r2SCAN run on Hf0.25V0.75N [Fm-3m], substitutionally disordered alloy finished: mean absolute spin magnetic moment within V atomic spheres = 1.25 Bohr magnetons
r2SCAN+U run on Fe0.25Ga1.75O3 [R-3c], random alloy finished: mean absolute spin magnetic moment within Fe atomic spheres = 3.94 Bohr magnetons
r2SCAN run on Cr0.75Ti0.25N [Fm-3m], random alloy finished: mean absolute spin magnetic moment within Cr atomic spheres = 2.31 Bohr magnetons, mean absolute spin magnetic moment within Ti atomic spheres = 0.23 Bohr magnetons
r2SCAN run on NiPt0.25Fe0.75 [P4/mmm], substitutionally disordered alloy finished: mean absolute spin magnetic moment within Ni atomic spheres = 0.82 Bohr magnetons, mean absolute spin magnetic moment within Fe atomic spheres = 3.07 Bohr magnetons, mean absolute spin magnetic moment within Pt atomic spheres = 0.36 Bohr magnetons